Compound & Space group & System & Method & Remark & Result \\
\hline
wurtzite-stannite Cu2ZnGeS4 & Pmn21 & - & r²SCAN & signs depend on the cell's orientation & e$_{15}$ -0.04 C/m2; e$_{24}$ -0.03 C/m2; e$_{31}$ -0.08 C/m2; e$_{32}$ -0.12 C/m2; e$_{33}$ 0.15 C/m2 \\
Y2SiTe & R-3m & - & r²SCAN+rVV10 & - & D$_{calc}$ 5.08 g/cm^3; ΔE vs. competing phases 17 meV per atom; E$_{coh}$ 5.31 eV per atom; total density of states (TDOS) at E$_F$ 0.12 per eV per atom \\
BaSr$_2$Zn$_2$ & No. 15 & - & r²SCAN & - & C46 -2.9 GPa \\
Rb$_3$Mg$_2$Br$_2$Cl$_5$ & No. 139 & - & r²SCAN+rVV10 & - & bulk modulus B$_0$ 28 GPa \\
Ba2NiH5 & P4/nmm & double counting: fixed, bands: pbesol, kelvin: 600 & PBEsol+DMFT at 600 K with a fixed double counting, paramagnetic & - & E$_g$ (DMFT, paramagnetic) 0.0 eV; largest long-lived local moment along one axis in paramagnetic DMFT 0.44 μB; largest DMFT instantaneous local moment m$_{inst}$ along the spin quantisation axis 0.98 μB \\
Mg2TiGa & P4/mmm & - & r²SCAN & - & theoretical bandgap energy 0.00 eV \\
RbAc(HF$_2$)$_2$F$_2$ & No. 15 & - & r²SCAN & - & VB1–VB2 splitting 0.00 eV \\
Cs$_2$MoBr$_5$Cl & No. 42 & - & r²SCAN+U+rVV10 & - & mean atomic volume 33.1 A^3/atom \\
m-hafnium oxide & - & yttrium–vacancy complex (Y$_{\mathrm{Hf}}$–V$_{\mathrm{O}}$) & HSE06 & - & pair binding energy for (Y$_{\mathrm{Hf}}$–V$_{\mathrm{O}}$)$^{•}$ formed from Y$_{\mathrm{Hf}}$′ + V$_{\mathrm{O}}^{••}$ (energy released on pairing) 0.78 eV; pair binding energy for (Y$_{\mathrm{Hf}}$–V$_{\mathrm{O}}$)$^{×}$ formed from Y$_{\mathrm{Hf}}$′ + V$_{\mathrm{O}}^{•}$ (energy released on pairing) 0.53 eV; pair binding energy for (Y$_{\mathrm{Hf}}$–V$_{\mathrm{O}}$)′ formed from Y$_{\mathrm{Hf}}$′ + V$_{\mathrm{O}}^{×}$ (energy released on pairing) 0.04 eV; pair binding energy for (Y$_{\mathrm{Hf}}$–V$_{\mathrm{O}}$)′′ formed from Y$_{\mathrm{Hf}}$′ + V$_{\mathrm{O}}$′ (energy released on pairing) -0.21 eV \\
Co$_2$Ga$_2$Se$_5$ & No. 164 & at 3 GPa & v2-sregTM & - & magnetization M 0.22 Bohr magnetons per atom \\
(110) PtAuAg$_2$ surface & No. 25 & thickness t = 4.6 Å & GGA-PBEsol & - & work function φ 5.27 eV \\
Mg$_2$Cu$_2$Zn & No. 71 & - & r²SCAN & - & orbital-resolved DOS at E$_F$ for Cu 3d (eV⁻¹ per Cu atom) 0.070; orbital-resolved DOS at E$_F$ for Zn 3d (eV⁻¹ per Zn atom) 0.007 \\
Sc$_2$Zn & No. 62 & - & r²SCAN & - & average Bader charge of Sc 1.27 e; average Bader charge of Zn -2.54 e \\
Fr$_2$K$_4$Fe$_2$O$_5$ & No. 12 & - & r²SCAN+U & - & V$_{zz}$(Fr) 21.6 ×10²¹ V/m²; quadrupole asymmetry parameter for francium 0.97; V$_{zz}$(Fe) -6.83 ×10²¹ V/m²; quadrupole asymmetry parameter for iron 0.91 \\
BiCu2O2(PO4) & Pnma & - & r²SCAN & - & electron effective mass along [001] 4.8 m₀; m$_e$* along b 11 m₀ \\
ZnAlPS & No. 160 & - & r²SCAN & - & D$_{calc}$ 3.22 g/cm^3; ΔE vs. competing phases -10 meV per atom; E$_{coh}$ 3.72 eV per atom \\
NiSbF & Pmmn & - & r²SCAN & - & L* 75; CIE a* -1; colour coordinate b* 1; metric chroma C*$_{ab}$ 1 \\
Y$_7$Mn$_8$SbTe$_8$O$_{48}$ & No. 2 & - & HSE06 & - & theoretical bandgap energy 2.98 eV \\
Cs$_7$Ni$_4$F$_{15}$ & No. 14 & - & r²SCAN+U & - & bulk modulus B$_0$ 38 GPa \\
CsLiAm$_2$O$_4$ & No. 63 & - & HSE06 & - & theoretical bandgap energy 1.64 eV \\
Fr$_2$Li$_2$Hg$_2$Te$_3$Se & No. 5 & - & GGA-PBEsol & - & direction-averaged hole mass m$_h$ (harmonic mean) 0.300 m₀; VRH shear modulus G 12.29 GPa; aggregate Young's modulus Y (VRH) 30.99 GPa; maximum zone-centre vibrational frequency of the computational cell 279.8 cm⁻¹; excess enthalpy over a mechanical mixture of I$\bar{4}$m2 FrLiHgSe$_2$ and I$\bar{4}$m2 FrLiHgTe$_2$ 5.744 meV per atom; Poisson's ratio (Hill) 0.261 \\
Ca$_2$CdIBr$_5$ & No. 8 & under uniaxial strain of +2.4% in the [010] direction, other dimensions fixed & HLE17 & - & theoretical minimum vertical band gap 3.598 eV \\
Mg$_8$In$_7$WF$_{40}$ & No. 5 & - & r²SCAN & - & mean atomic volume 13.1 A^3/atom \\
MgSnF$_4$ & No. 15 & - & r²SCAN & - & VB1–VB2 splitting 0.60 eV \\